First-principles data

RbK2NaI4 [P2/m]; HSE12s; volume 44 Å³/atom
Mg3Ag6Ga2 [C2/m]; DFT (r2SCAN); plasma frequency 5.57 eV; rms Fermi velocity 9.34 ×10⁵ m/s; resistivity times mean free path 15.6 ×10⁻¹⁶ Ω m²; lowest plasma frequency 5.42 eV; highest plasma frequency 5.81 eV; resistivity times mean free path along best axis 14.5 ×10⁻¹⁶ Ω m²
RbV(SO4)2 [P-3]; r2SCAN+U; mean Bader basin volume (Rb) 26.5 Å³; mean Bader basin volume (V) 7.9 Å³; mean Bader basin volume (S) 3.5 Å³; mean Bader basin volume (O) 15.5 Å³
MnP2O8 [C2/c]; hybrid DFT (HSE06); calculated band gap 3.4 eV
Cd2AlBiO6 [R3]; OFR2 (remark: doubtful); hole mass (harmonic mean over directions) 2.505 m_e
SrIn [Cmcm]; DFT (r2SCAN); colour CIELAB (L*) 79; colour CIELAB (a*) 1; colour CIELAB (b*) 1; colour CIELAB (C*) 1
Fe2Co3 [R-3m]; r2SCAN+SOC; magnetic anisotropy constant -0.36 MJ/m³; magnetic anisotropy energy -0.025 meV per magnetic atom; spin magnetisation 2.33 T
AgPd2(PO4)2 [Fddd]; DFT (r2SCAN); bulk modulus 91 GPa
a-Zn0.65Ge0.25W0.1O1.45; r2SCAN+rVV10 (remark: a learned potential made the glass); density 5.42 g/cm³
BaSrPdAg [F-43m], neutral Sr vacancy, 32-atom cell, from the pure elements; r2SCAN+SOC; defect formation energy 1.4 eV
(110)-oriented Cs2Te2 surface [Pbam], terminated by Cs over Te, from the bulk band edges; hybrid DFT (HSE06); surface ionization energy 2.7 eV
HfNbAg [I4mm], at the lattice parameters of HfZrAg; DFT (LDA); density of states within about 0.2 eV of the Fermi level 1.376 states/eV per atom; mean Fermi velocity 2.540 10⁵ m/s
Na3Li3Mn2(CO3)2(PO4)2 [P1]; r2SCAN+U shifted to the HSE06 gap; refractive index at 589 nm (nearly perpendicular to the ac plane) 1.56; refractive index at 589 nm (at 21° from a) 1.62; refractive index at 589 nm (at 18° from c) 1.64
La4AgZn [P4/mmm]; DFT (r2SCAN); electrons per atom (filled shells, Zn 3d) 9.9; band centre from the Fermi level (filled shells, Zn 3d) -7.15 eV
PdTeSe [P-3m1]; optB86b-vdW; barrier to sliding 7.40 meV/Å²; barrier to sliding, at the harder gap if there are two 11.72 meV/Å²
PtPd2Au [P4/mmm], +3% biaxial (001) strain at constant perpendicular cell length; DFT (PBEsol); density of states within about 0.2 eV of the Fermi level 1.607 states/eV per atom; mean Fermi velocity 2.471 10⁵ m/s; energy relative to the unstrained cell 34.89 meV/atom; mean in-plane stress, positive in tension 11.22 GPa
Mg2Ga [P4/nmm]; DFT (PBEsol); lowest optical phonon at the zone centre (negative if imaginary) 83.72 cm⁻¹
CoC4N2H4Cl2, P substituting for C in a sheet, 1 in 8; HLE17; net spin moment of the cell 3 μB; largest spin moment on one atom 1.112 μB
C12H8O10P2W2 [P-1]; r2SCAN+rVV10; mean Bader charge (W) 1.53 e; mean Bader charge (H) -0.07 e; mean Bader charge (C) 0.61 e; mean Bader charge (P) 1.07 e; mean Bader charge (O) -1.20 e
Y6MoO12 [R-3], Nb on Mo's site; r2SCAN with HSE06 band edges; emission width at 300 K (electron capture at charge 0) 0.67 eV
NbNi5Pd3 [Imm2]; DFT (r2SCAN); net moment 0.2 μB/atom
Ba2Ir2Ga5 [P4/mmm]; DFT (r2SCAN) (remark: metallic, and in good metals electrons carry most of the heat); bulk over shear modulus 2.13; longitudinal sound speed 3.64 km/s; transverse sound speed 1.96 km/s; mean sound speed 2.18 km/s; Debye temperature 219 K; minimum lattice thermal conductivity 0.48 W/(m K)
MgBeSn2As4 [I-4], Al replacing Mg; hybrid DFT (HSE06); transition level above valence band (+1/0) 1.26 eV; transition level below conduction band (+1/0) 0.01 eV
V3CP [Cmcm]; DFT (r2SCAN); shear modulus 126 GPa; Young's modulus 321 GPa; Poisson ratio 0.27; density 5.81 g/cm³; hydrostatic bulk modulus 234 GPa; universal anisotropy index 0.39
La2VIr4Si3 [P-4m2]; DFT (r2SCAN); bulk modulus 172 GPa
HfVGa [Imma]; DFT (r2SCAN); states at the Fermi level 0.58 per eV per atom
(10-1)-oriented Cd2In4Sn2AsP7 surface [Cm]; r2SCAN+rVV10; surface energy 0.8 J/m2
Y2MgRh5Si2 [P4/mbm]; DFT (r2SCAN); interband ε2 (3 eV) 8.6; interband ε2 (5 eV) 9.2
Gd2FeCoSi2 [P-4m2]; DFT (r2SCAN); calculated band gap 0.0 eV
Rb7TeCl5 [Cmcm]; r2SCAN+rVV10; electrons per atom (filled shells, Cl 3p) 5.8; band centre from the valence band top (filled shells, Cl 3p) -3.61 eV
Cr5Ga [Cmmm]; DFT (r2SCAN); electron density of states mass 1.3 m_e; effective density of conduction states at 300 K 3.6e+19 per cm³; distance to the next conduction band of its spin 0.26 eV; hole mass 1.0 m_e; hole density of states mass 2.1 m_e; effective density of valence states at 300 K 7.9e+19 per cm³
LaSc2Ga3 [P4/mmm], +1.6% biaxial (001) strain at constant perpendicular cell length; hybrid DFT (HSE06); lowest optical phonon at the zone centre (negative if imaginary) 72.32 cm⁻¹